Simulation summary

ordered YTa0.5Nb0.5O4 [#3]
functional: SevenNet-0 (machine-learned potential)
volume of the unit cell (12 atoms): 152.3 Å³
volume per atom: 12.69 Å³

Cr2AgN [Pmmn]
functional: DFT-PBEsol
remark: not the ground state
unit-cell volume: 93.51 Å³
number of atoms in the cell: 8

NbFe2B [Cmcm]
functional: DFT-r2SCAN
cell volume V (16 atoms): 179.2 Å³

Zn2Ga2Sn2BiSb5 [#5]
functional: HSEsol+SOC
cell volume V (24 atoms): 728.9 Å³

PbCuO2 [#99]
functional: rev-vdW-DF2
volume of the unit cell (4 atoms): 59.57 Å³

kieserite-type FeSO4·H2O
functional: optB88-vdW
unit-cell volume: 365.4 Å³
number of formula units Z: 4
volume per atom: 10.15 Å³

MgIn2GeN4 [#121]
functional: BLYP
unit cell volume (16 atoms): 236.4 Å³

In2GaP2As [Imm2]
functional: PET-OMAD-S (machine-learned potential)
cell volume V: 293.5 Å³
number of formula units Z: 2

In2WO6 [#12]
functional: DFT-PBEsol
volume of the conventional unit cell: 444.9 Å³
number of atoms in the cell: 36

PtAl4Sn [#123]
functional: HSE12s
unit cell volume (Z = 1): 118.2 Å³

Au3Cu3Sn2 [Pmm2]
functional: DFT-PBEsol
unit cell volume (8 atoms): 132.7 Å³

Y2O2(O2) [#12]
functional: DFT-r2SCAN
volume of the unit cell: 154.4 Å³
number of atoms in the cell: 12

Zr3CN2 [#194]
functional: DFT-r2SCAN
volume of the conventional unit cell: 149.0 Å³
number of formula units Z: 2
volume per atom: 12.41 Å³

In2GaAlO4 [#164]
functional: PBE+D3(BJ)
cell volume: 99.82 Å³
number of formula units Z: 1
volume per atom: 12.48 Å³

NaSnN [P63mc]
functional: DFT-PBEsol
unit cell volume (Z = 2): 104.0 Å³

CaAlB3O7 [#67]
functional: DFT-HSE06
conventional cell volume: 406.1 Å³
number of atoms in the cell: 48
volume per atom: 8.460 Å³